β-AlF₃, at 300 K
functional: r2SCAN
κ_ph ∥ a: 10 W/m·K
lattice thermal conductivity along the b axis: 8.7 W/m·K
κ_L along c: 14 W/m·K
measured: AlF3 (phase not stated): thermal conductivity 0.31 W/(m K) (cross-plane, 0.194-0.544 um film on sapphire)

gamma-Fe₂WO₆, at 300 K
functional: r2SCAN+U
lattice thermal conductivity: 4.9 W/m·K
lattice thermal conductivity κ_pure of isotopically pure material: 4.9 W/m·K
κ_L at 100 nm grain size: 3.4 W/m·K
lattice thermal diffusivity α_L: 1.7 mm²/s
constant-volume heat capacity: 2.94 MJ/(m³ K)
heat-capacity-weighted phonon–phonon linewidth in per cent of frequency: 2.6

TiVO₃ [R3c], at 600 K
functional: r2SCAN+U
lattice thermal conductivity: 6.9 W/m·K
lattice thermal conductivity κ_pure of isotopically pure material: 6.9 W/m·K
κ_L at 100 nm grain size: 5.4 W/m·K
lattice thermal diffusivity α_L: 1.9 mm²/s
constant-volume heat capacity: 3.70 MJ/(m³ K)
heat-capacity-weighted phonon–phonon linewidth in per cent of frequency: 2.9

Sr2Pt3O8 [R-3m], at 300 K
functional: r2SCAN
κ_ph ∥ a: 25 W/m·K
lattice thermal conductivity along the b axis: 25 W/m·K
κ_L along c: 14 W/m·K

KGdS₂ [R3̄m], at 300 K
functional: r2SCAN+rVV10
κ_ph ∥ a: 6.1 W/m·K
lattice thermal conductivity along the b axis: 6.1 W/m·K
κ_L along c: 2.8 W/m·K

SrCaMnGaO₅ [C2], at 600 K
functional: r2SCAN+U
κ_ph ∥ a: 2.0 W/m·K
lattice thermal conductivity along the b axis: 2.4 W/m·K
κ_L along c: 2.2 W/m·K

BaSb [P6̄m2], at 300 K
functional: r2SCAN+rVV10
lattice thermal conductivity: 2.1 W/m·K
lattice thermal conductivity κ_pure of isotopically pure material: 2.1 W/m·K
κ_L at 100 nm grain size: 1.5 W/m·K
lattice thermal diffusivity α_L: 2.2 mm²/s
constant-volume heat capacity: 0.95 MJ/(m³ K)
heat-capacity-weighted phonon–phonon linewidth in per cent of frequency: 1.7

Sr₂GdBiO₆ [P2₁/c], at 600 K
functional: r2SCAN
κ_ph ∥ a: 1.8 W/m·K
lattice thermal conductivity along the b axis: 1.7 W/m·K
κ_L along c: 1.7 W/m·K

Y₆MnSi₂S₁₄ [P3], at 600 K
functional: r2SCAN
κ_ph ∥ a: 1.1 W/m·K
lattice thermal conductivity along the b axis: 1.1 W/m·K
κ_L along c: 1.1 W/m·K

Y₂ZrS₅ [Pnma], at 300 K
functional: r2SCAN
lattice thermal conductivity: 3.3 W/m·K
lattice thermal conductivity κ_pure of isotopically pure material: 3.3 W/m·K
κ_L at 100 nm grain size: 2.3 W/m·K
lattice thermal diffusivity α_L: 1.8 mm²/s
constant-volume heat capacity: 1.85 MJ/(m³ K)
heat-capacity-weighted phonon–phonon linewidth in per cent of frequency: 1.7

La2MnZrS6 [P21/c], at 300 K
functional: r2SCAN
lattice thermal conductivity: 1.6 W/m·K
lattice thermal conductivity κ_pure of isotopically pure material: 1.6 W/m·K
κ_L at 100 nm grain size: 1.2 W/m·K
lattice thermal diffusivity α_L: 0.93 mm²/s
constant-volume heat capacity: 1.69 MJ/(m³ K)
heat-capacity-weighted phonon–phonon linewidth in per cent of frequency: 3.4

LaCuO₃ [Pbcm], at 300 K
functional: r2SCAN
lattice thermal conductivity: 9.3 W/m·K
lattice thermal conductivity κ_pure of isotopically pure material: 9.3 W/m·K
κ_L at 100 nm grain size: 5.1 W/m·K
lattice thermal diffusivity α_L: 3.9 mm²/s
constant-volume heat capacity: 2.37 MJ/(m³ K)
heat-capacity-weighted phonon–phonon linewidth in per cent of frequency: 1.5

ScNbPd₂Sn₂ [Pmn2₁], at 600 K
functional: r2SCAN
κ_ph ∥ a: 5.3 W/m·K
lattice thermal conductivity along the b axis: 4.5 W/m·K
κ_L along c: 5.3 W/m·K

LiNdP₄N₈ [Pnma], at 300 K
functional: r2SCAN
lattice thermal conductivity: 9.3 W/m·K
lattice thermal conductivity κ_pure of isotopically pure material: 9.6 W/m·K
κ_L at 100 nm grain size: 4.9 W/m·K
lattice thermal diffusivity α_L: 4.4 mm²/s
constant-volume heat capacity: 2.10 MJ/(m³ K)
heat-capacity-weighted phonon–phonon linewidth in per cent of frequency: 0.78

Rb₅LiNiSi₂O₈ [C2/c], at 300 K
functional: r2SCAN+U
lattice thermal conductivity: 0.85 W/m·K
lattice thermal conductivity κ_pure of isotopically pure material: 0.86 W/m·K
κ_L at 100 nm grain size: 0.82 W/m·K
lattice thermal diffusivity α_L: 0.47 mm²/s
constant-volume heat capacity: 1.81 MJ/(m³ K)
heat-capacity-weighted phonon–phonon linewidth in per cent of frequency: 4.9

orthorhombic LuCrO₃, at 600 K
functional: r2SCAN+U
κ_ph ∥ a: 4.0 W/m·K
lattice thermal conductivity along the b axis: 3.6 W/m·K
κ_L along c: 3.8 W/m·K

AuAlS₂ [P6₃/mmc], at 600 K
functional: r2SCAN
κ_ph ∥ a: 6.5 W/m·K
lattice thermal conductivity along the b axis: 6.5 W/m·K
κ_L along c: 11 W/m·K

La₃SbN₂ [Pmmn], at 600 K
functional: r2SCAN
lattice thermal conductivity: 1.7 W/m·K
lattice thermal conductivity κ_pure of isotopically pure material: 1.7 W/m·K
κ_L at 100 nm grain size: 1.5 W/m·K
lattice thermal diffusivity α_L: 1.0 mm²/s
constant-volume heat capacity: 1.64 MJ/(m³ K)
heat-capacity-weighted phonon–phonon linewidth in per cent of frequency: 4.5

Gd2O2Te [I4/mmm], at 300 K
functional: r2SCAN
lattice thermal conductivity: 5.1 W/m·K
lattice thermal conductivity κ_pure of isotopically pure material: 5.1 W/m·K
κ_L at 100 nm grain size: 4.1 W/m·K
lattice thermal diffusivity α_L: 2.8 mm²/s
constant-volume heat capacity: 1.82 MJ/(m³ K)
heat-capacity-weighted phonon–phonon linewidth in per cent of frequency: 2.1

NaDyS₂ [R3̄m], at 600 K
functional: r2SCAN
lattice thermal conductivity: 2.0 W/m·K
lattice thermal conductivity κ_pure of isotopically pure material: 2.0 W/m·K
κ_L at 100 nm grain size: 1.6 W/m·K
lattice thermal diffusivity α_L: 1.1 mm²/s
constant-volume heat capacity: 1.80 MJ/(m³ K)
heat-capacity-weighted phonon–phonon linewidth in per cent of frequency: 5.2

SrFe2(SeO3)4 [P2/m], at 300 K
functional: r2SCAN+U
lattice thermal conductivity: 3.4 W/m·K
lattice thermal conductivity κ_pure of isotopically pure material: 3.4 W/m·K
κ_L at 100 nm grain size: 2.5 W/m·K
lattice thermal diffusivity α_L: 1.6 mm²/s
constant-volume heat capacity: 2.19 MJ/(m³ K)
heat-capacity-weighted phonon–phonon linewidth in per cent of frequency: 2.4

BiInS₃ [P2₁/m], at 300 K
functional: r2SCAN+rVV10
κ_ph ∥ a: 1.3 W/m·K
lattice thermal conductivity along the b axis: 2.4 W/m·K
κ_L along c: 1.6 W/m·K

Ba₂Bi₂Si₄O₁₃ [C2/c], at 300 K
functional: r2SCAN
lattice thermal conductivity: 1.6 W/m·K
lattice thermal conductivity κ_pure of isotopically pure material: 1.6 W/m·K
κ_L at 100 nm grain size: 1.4 W/m·K
lattice thermal diffusivity α_L: 0.79 mm²/s
constant-volume heat capacity: 2.04 MJ/(m³ K)
heat-capacity-weighted phonon–phonon linewidth in per cent of frequency: 2.7

ZnGa₂Se₄ [P4̄2m], at 600 K
functional: r2SCAN
lattice thermal conductivity: 4.7 W/m·K
lattice thermal conductivity κ_pure of isotopically pure material: 4.8 W/m·K
κ_L at 100 nm grain size: 3.1 W/m·K
lattice thermal diffusivity α_L: 2.8 mm²/s
constant-volume heat capacity: 1.70 MJ/(m³ K)
heat-capacity-weighted phonon–phonon linewidth in per cent of frequency: 1.6

In(TeO₃)Cl [P2₁/c], at 300 K
functional: r2SCAN+rVV10
κ_ph ∥ a: 1.7 W/m·K
lattice thermal conductivity along the b axis: 5.3 W/m·K
κ_L along c: 6.0 W/m·K

RbVO(PO4) [P212121], at 600 K
functional: r2SCAN+U
lattice thermal conductivity: 0.83 W/m·K
lattice thermal conductivity κ_pure of isotopically pure material: 0.83 W/m·K
κ_L at 100 nm grain size: 0.80 W/m·K
lattice thermal diffusivity α_L: 0.36 mm²/s
constant-volume heat capacity: 2.31 MJ/(m³ K)

CsNaHfO₃ [Cmcm], at 300 K
functional: r2SCAN
lattice thermal conductivity: 4.0 W/m·K
lattice thermal conductivity κ_pure of isotopically pure material: 4.0 W/m·K
κ_L at 100 nm grain size: 3.0 W/m·K
lattice thermal diffusivity α_L: 2.0 mm²/s
constant-volume heat capacity: 2.01 MJ/(m³ K)
heat-capacity-weighted phonon–phonon linewidth in per cent of frequency: 2.2

Ba(N3)Cl [P21/m], at 300 K
functional: r2SCAN
κ_ph ∥ a: 2.3 W/m·K
lattice thermal conductivity along the b axis: 1.8 W/m·K
κ_L along c: 1.5 W/m·K